Calculated properties

Q: What does rVV10 give for BiSe2S3F (P1)?
A: The conventional cell volume is 174.8 Å³, the number of formula units Z is 1 and the volume per atom is 24.97 Å³.

Task: estimate the MS-B86bl result for Ta3Nb4 (I4/mmm).
Answer: cell volume (14 atoms) 249.4 Å³

Q: What does PBE+D3 give for GaP (R-3m)?
A: The unit cell volume (hexagonal axes) is 252.4 Å³, the number of formula units Z is 6 and the volume per atom is 21.03 Å³.

Q: What does SevenNet-0+D3(BJ) (machine-learned potential) give for InGaS2 (R3m)?
A: The unit cell volume (hexagonal axes) is 282.7 Å³ and the number of atoms in the cell is 12.

Q: What does PBEsol give for AuPd2In (P4/mmm)?
A: The volume of the conventional unit cell is 64.94 Å³ and the number of atoms in the cell is 4.

Task: estimate the r2SCAN result for Cs2SnS3 (C2/m).
Answer: cell volume (Z = 4) 893.0 Å³

Q: What does LDA give for Ba2SrPbS4 (P2/m)?
A: The unit cell volume (Z = 1) is 226.8 Å³.

Task: estimate the MACE-MPA-0 (machine-learned potential) result for Co4NiVS8 (R3m).
Answer: cell volume (hexagonal axes) 623.5 Å³, number of formula units Z 3 and volume per atom 14.85 Å³

Task: estimate the PET-OMat-S+D3(BJ) (machine-learned potential) result for Cd2STe (I-42d).
Answer: unit cell volume 473.5 Å³ and number of atoms in the cell 16

Task: estimate the MS2 result for AuPbSb (F-43m).
Answer: unit cell volume 316.6 Å³ and number of atoms in the cell 12

Q: What does r2SCAN give for La3Cu3Zn8 (Immm)?
A: The unit cell volume (28 atoms) is 519.4 Å³.

Q: What does rev-vdW-DF2 give for 1T-NbSe2?
A: The unit-cell volume (3 atoms) is 64.60 Å³ and the volume per atom is 21.53 Å³.

Task: estimate the MACE-MPA-0 (machine-learned potential) result for In8Sn3 (C2/m) (remark: doubtful: it relaxed to a cell whose proportions differ from the given one's by over 8%).
Answer: conventional cell volume 602.1 Å³, number of formula units Z 2 and volume per atom 27.37 Å³

Task: estimate the PET-OMat-S (machine-learned potential) result for CdZn4Se5 (R3m).
Answer: unit cell volume (hexagonal axes, 30 atoms) 744.5 Å³

Q: What does PBE+D3(BJ) give for ZnGeN2 (R3m)?
A: The unit-cell volume (hexagonal axes, 12 atoms) is 140.3 Å³.

Q: What does PET-MAD-S 1.6 (machine-learned potential) give for V2Nb2CN (P3m1)?
A: The volume of the unit cell is 73.33 Å³ and the number of formula units Z is 1.

Q: What does r2SCAN give for Ga4TiO8 (C2/m)?
A: The cell volume V (26 atoms) is 291.2 Å³ and the volume per atom is 11.20 Å³.

Q: What does r2SCAN give for Li7N2H (P-6m2)?
A: The volume of the conventional unit cell (Z = 1) is 110.5 Å³.

Task: estimate the r2SCAN+rVV10 result for NaLiSb2 (P2_1/c).
Answer: conventional cell volume (16 atoms) 428.3 Å³

Q: What does MACE-MPA-0 (machine-learned potential) give for Au2GaAlS4 (I-4)?
A: The conventional cell volume is 344.2 Å³ and the number of formula units Z is 2.

Q: What does MACE-MPA-0 (machine-learned potential) give for Pd4GeSi (P4/mmm)?
A: The cell volume V (6 atoms) is 97.68 Å³.

Task: estimate the PBEsol result for Ca3MgZn2N2P2 (Pm).
Answer: unit cell volume 172.1 Å³ and number of atoms in the cell 10

Q: What does r2SCAN give for Pd14CuGe (Amm2)?
A: The unit-cell volume is 471.4 Å³ and the number of formula units Z is 2.

Q: What does PBEsol give for Mg3ZrPt2 (Pmc2_1)?
A: The unit-cell volume (Z = 2) is 220.6 Å³.

Q: What does PBEsol give for K2InBiIBr5 (P1)?
A: The cell volume V is 388.0 Å³ and the number of formula units Z is 1.

Task: estimate the r2SCAN result for CoPd2PtSe6 (R-3).
Answer: volume of the unit cell (hexagonal axes) 584.3 Å³, number of formula units Z 3 and volume per atom 19.48 Å³

Task: estimate the RPBE+D3 result for InB3N4 (P-43m).
Answer: unit-cell volume 65.11 Å³ and number of atoms in the cell 8

Task: estimate the r2SCAN+rVV10 result for Pt2SSe3 (P-3m1).
Answer: conventional cell volume 248.4 Å³ and number of atoms in the cell 12

Q: What does LDA give for Ba2SOCl2 (C2)?
A: The cell volume is 319.5 Å³ and the number of formula units Z is 2.

Q: What does PBE give for W2Mo (C2/m)?
A: The cell volume is 192.0 Å³ and the number of atoms in the cell is 12.

Task: estimate the MS-PBEl result for Mn2HfWO8 (Cmmm).
Answer: unit-cell volume 280.4 Å³ and number of atoms in the cell 24

Q: What does LDA give for AsPTe3 (P2/m)?
A: The cell volume (10 atoms) is 256.7 Å³.